DFT results

Crystal  Symmetry  Method  Direct absorption onset at α = 1 μm⁻¹ [eV]  Calculated onset energy in excess of the band gap E_g [eV]  Direct absorption onset at α = 10 μm⁻¹ [eV]  Direct absorption coefficient at 589 nm [per μm]  Theoretical maximum power conversion efficiency of a 0.5 μm thick solar cell from direct absorption [%]
TiP4O12  C2/c  r²SCAN shifted to the HSE06 gap  3.90  0.25  4.36  0.00  0.1
CuLa2O10Ti3  I-4m2  r²SCAN shifted to the HSE06 gap  3.61  0.07  3.65  0.00  0.8
P4O6 (tetraphosphorus hexaoxide)  P21/m  r²SCAN+rVV10 shifted to the HSE06 gap  4.88  0.06  4.99  0.00  0.0
B6CaO18Sr6Zr  R-3  r²SCAN shifted to the HSE06 gap  6.16  0.07  6.26  0.00  0.0